Calculated properties

| crystal | space group | theory | net moment per formula unit [μB] |
|---|---|---|---|
| RaPtP | P21/c | DFT-r2SCAN | 0.00 |
| CoIn4 | Im-3m | DFT-r2SCAN | 1.27 |